compound  space group  theory  result
Sr3Ni2Sn3  C2/m  r²SCAN  11 component of the elastic stiffness tensor in Voigt notation 66.4 GPa; 12 component of the elastic stiffness tensor in Voigt notation 39.2 GPa; 13 component of the elastic stiffness tensor in Voigt notation 12.5 GPa; 22 component of the elastic stiffness tensor in Voigt notation 100 GPa; 23 component of the elastic stiffness tensor in Voigt notation 24.5 GPa; 33 component of the elastic stiffness tensor in Voigt notation 66.7 GPa
barium ruthenium oxide BaRu₂O₈  C2/m  r²SCAN  44 component of the elastic stiffness tensor in Voigt notation 8.7 GPa; 55 component of the elastic stiffness tensor in Voigt notation 16.7 GPa; 66 component of the elastic stiffness tensor in Voigt notation 4.7 GPa; 15 component of the elastic stiffness tensor in Voigt notation -5.2 GPa; 25 component of the elastic stiffness tensor in Voigt notation 1.4 GPa; 35 component of the elastic stiffness tensor in Voigt notation 7.4 GPa
magnesium nickel germanide MgNiGe₂  Cmcm  r²SCAN  44 component of the elastic stiffness tensor in Voigt notation 23.2 GPa; 55 component of the elastic stiffness tensor in Voigt notation 57.1 GPa; 66 component of the elastic stiffness tensor in Voigt notation 25.9 GPa
intermetallic ScZr₃Mn₈  Cm  r²SCAN  46 component of the elastic stiffness tensor in Voigt notation -6.0 GPa
magnesium niobium oxide Mg₂Nb₂O₇  C2/m  r²SCAN  46 component of the elastic stiffness tensor in Voigt notation 2.2 GPa
Mg4PdPt2Au  R-3m  r²SCAN  11 component of the elastic stiffness tensor in Voigt notation 184 GPa; 12 component of the elastic stiffness tensor in Voigt notation 90.9 GPa; 13 component of the elastic stiffness tensor in Voigt notation 67.7 GPa; 33 component of the elastic stiffness tensor in Voigt notation 207 GPa; 44 component of the elastic stiffness tensor in Voigt notation 23.4 GPa; 14 component of the elastic stiffness tensor in Voigt notation -33.2 GPa
6H-Ba₃FeRu₂O₉  -  r²SCAN+U  11 component of the elastic stiffness tensor in Voigt notation 233 GPa; 12 component of the elastic stiffness tensor in Voigt notation 85.8 GPa; 13 component of the elastic stiffness tensor in Voigt notation 75.2 GPa; 33 component of the elastic stiffness tensor in Voigt notation 238 GPa; 44 component of the elastic stiffness tensor in Voigt notation 55.1 GPa
strontium calcium lanthanum telluride Sr₃CaLa₂Te₆  C2/m  r²SCAN+rVV10  46 component of the elastic stiffness tensor in Voigt notation -7.9 GPa
strontium yttrium vanadium oxide Sr₂YVO₆  C2/m  r²SCAN  11 component of the elastic stiffness tensor in Voigt notation 270 GPa; 12 component of the elastic stiffness tensor in Voigt notation 78.4 GPa; 13 component of the elastic stiffness tensor in Voigt notation 110 GPa; 22 component of the elastic stiffness tensor in Voigt notation 251 GPa; 23 component of the elastic stiffness tensor in Voigt notation 121 GPa; 33 component of the elastic stiffness tensor in Voigt notation 253 GPa
rocksalt SrS  Fm3̄m  r²SCAN+rVV10  11 component of the elastic stiffness tensor in Voigt notation 126 GPa; 12 component of the elastic stiffness tensor in Voigt notation 18.4 GPa; 44 component of the elastic stiffness tensor in Voigt notation 27.4 GPa
intermetallic MgGa₂Bi  P4/mmm  r²SCAN  11 component of the elastic stiffness tensor in Voigt notation 62.7 GPa; 12 component of the elastic stiffness tensor in Voigt notation 40.7 GPa; 13 component of the elastic stiffness tensor in Voigt notation 38.3 GPa; 33 component of the elastic stiffness tensor in Voigt notation 56.5 GPa; 44 component of the elastic stiffness tensor in Voigt notation 2.4 GPa; 66 component of the elastic stiffness tensor in Voigt notation 16.1 GPa
C₂H₇ClN₄O₄S  P1̄  r²SCAN+rVV10  24 component of the elastic stiffness tensor in Voigt notation -6.5 GPa; 25 component of the elastic stiffness tensor in Voigt notation -7.1 GPa; 26 component of the elastic stiffness tensor in Voigt notation -2.0 GPa; 34 component of the elastic stiffness tensor in Voigt notation -0.4 GPa; 35 component of the elastic stiffness tensor in Voigt notation -2.7 GPa; 36 component of the elastic stiffness tensor in Voigt notation -0.5 GPa
NiCr2S4  C2/m  r²SCAN  44 component of the elastic stiffness tensor in Voigt notation 70.8 GPa; 55 component of the elastic stiffness tensor in Voigt notation 59.1 GPa; 66 component of the elastic stiffness tensor in Voigt notation 38.9 GPa; 15 component of the elastic stiffness tensor in Voigt notation -4.9 GPa; 25 component of the elastic stiffness tensor in Voigt notation 15.7 GPa; 35 component of the elastic stiffness tensor in Voigt notation 7.8 GPa
intermetallic Fe₄NiPt₃  C2/m  r²SCAN  11 component of the elastic stiffness tensor in Voigt notation 330 GPa; 12 component of the elastic stiffness tensor in Voigt notation 169 GPa; 13 component of the elastic stiffness tensor in Voigt notation 142 GPa; 22 component of the elastic stiffness tensor in Voigt notation 266 GPa; 23 component of the elastic stiffness tensor in Voigt notation 189 GPa; 33 component of the elastic stiffness tensor in Voigt notation 301 GPa
InGa  P21/m  r²SCAN  44 component of the elastic stiffness tensor in Voigt notation 5.2 GPa; 55 component of the elastic stiffness tensor in Voigt notation 23.2 GPa; 66 component of the elastic stiffness tensor in Voigt notation 19.8 GPa; 15 component of the elastic stiffness tensor in Voigt notation -3.5 GPa; 25 component of the elastic stiffness tensor in Voigt notation 2.5 GPa; 35 component of the elastic stiffness tensor in Voigt notation 3.1 GPa
La₄Sb₂PSe  P2/m  r²SCAN+rVV10  46 component of the elastic stiffness tensor in Voigt notation 19.9 GPa